Simulation summary

We ran BEEF-vdW on Mg<sub>4</sub>NiRh<sub>3</sub> (R-3m, No. 166) and found that its formation energy is -0.4 eV/atom.

When AgCuMg<sub>6</sub> (I4/mmm, No. 139) is calculated with BLYP, the formation energy is -0.1 eV/atom.

When inverse Heusler GaMn<sub>2</sub>Ni (F-43m, No. 216) is calculated with r2SCAN, the formation energy is -0.3 eV/atom.

When Cl<sub>4</sub>O<sub>2</sub>PuRb<sub>2</sub> (C2/m, No. 12) is calculated with r2SCAN+rVV10, the formation energy is -2.3 eV/atom.

We ran WC on Be<sub>3</sub>MgSe<sub>4</sub> (P-43m, No. 215) and found that its formation energy is -0.9 eV/atom.

We ran PBEsol on C<sub>2</sub>Hf<sub>2</sub>Nb<sub>2</sub>SSe (P-6m2, No. 187) ((1,1) superlattice) and found that its formation energy is -1.1 eV/atom.

We ran r2SCAN+rVV10 on LiC6 (P6/mmm) and found that its formation energy is 0.0 eV/atom.

When Au<sub>2</sub>RuY<sub>8</sub> (C2/m, No. 12) is calculated with r2SCAN, the formation energy is -0.5 eV/atom.